DFT (r2SCAN) predicts that TaNbP₂ (Pc) has a unit-cell volume of 126.8 Å³, a number of formula units Z of 2 and a volume per atom of 15.85 Å³.